DFT results

SrPtIn in Pnma was studied in r2SCAN meta-GGA, where its net transport spin polarization along the majority-spin direction equals 0.00 %, its minimum plasma frequency over all directions equals 3.40 eV, its free-carrier plasma frequency along the direction where it is highest equals 4.69 eV, its ρλ product equals 19.1 10⁻¹⁶ Ω m², its ρ × λ (best axis) equals 12.8 10⁻¹⁶ Ω m² and its (ρλ)_max (worst axis) equals 27.9 10⁻¹⁶ Ω m².